DFT results

Crystal	System	Theory	Transition level above valence band (+2/+1) [eV]	Transition level above valence band (+1/0) [eV]
2H-tungsten diselenide	Re<sub>W</sub>–Cl<sub>Se</sub> pair	r2SCAN meta-GGA	0.09	0.57